Calculations on Cu2ZnSiS4 [Pmn21] with HSE06 hybrid DFT yield a calculated energy gap of 2.67 eV. As measured, Cu2ZnSiS4 (Pmn21) has a band gap of 3.04 eV (orthorhombic, wurtzite-derived). With WC, we obtain for ScAlN2 [P4/mmm] an average electron effective mass of 0.21 m_0.